- Cd1 S1 Se2 Zn2 [I-4m2]: DFT-PBEsol directionally averaged hole effective mass (harmonic mean) 0.233 m_0, Voigt–Reuss–Hill shear modulus 23.88 GPa, Hill Young's modulus E_H 63.71 GPa, C11 102.7 GPa, C12 33.54 GPa
- ThCr2Si2-type YIr2Si2, neutral V_Si center, Si-rich limit: DFT (r2SCAN) E_f (unrelaxed) 3.61 eV, change in net magnetic moment 0.0 Bohr magnetons
- RbCu2I3 [Pnma]: r2SCAN+rVV10 shifted to the HSE06 gap direct absorption onset at α = 1 μm⁻¹ 3.84 eV, theoretical absorption onset relative to the band gap 0.23 eV, direct absorption onset at α = 10 μm⁻¹ 4.36 eV, direct contribution to the absorption coefficient at 589 nm 0.00 per μm, ideal solar cell efficiency η (thickness L = 0.5 μm, direct absorption) 0.4 %
- Al8 Cr4 Er1 [I4/mmm]: DFT (r2SCAN) mass density 4.69 g/cm^3, energy relative to competing phases 0 meV atom⁻¹, electronic DOS g(E_F) 0.29 per eV per atom
- Al1 Co2 Ga1 Rh4 [P4/mmm]: DFT (r2SCAN) Co 3d orbital occupancy per atom 7.5, E_F-referenced center of mass of the occupied Co 3d partial DOS -2.65 eV, Rh 4d orbital occupancy per atom 8.4, E_F-referenced center of mass of the occupied Rh 4d partial DOS -2.81 eV, Ga 4s orbital occupancy per atom 1.2, E_F-referenced center of mass of the occupied Ga 4s partial DOS -7.27 eV
- LaAg3F12 [R-3c]: r2SCAN shifted to the HSE06 gap real part of the refractive index at 589 nm with the electric field perpendicular to c 2.11, refractive index at 589 nm for light polarized along c 1.53
- TaRh3Zn2 [P4/mmm]: DFT-PBEsol minimum optical phonon frequency ω_min at the Γ point (imaginary modes negative) 90.77 cm^-1
- ScAs on AlGaAs2(110): r2SCAN with HSE06 band edges (remark: this method failed a lab check: a barrier's change between two contacts on one III–V crystal; this method failed a lab check: a barrier's change between two nitrides or other such compounds on Si or Ge) n-SBH 1.14 eV, p-SBH 0.60 eV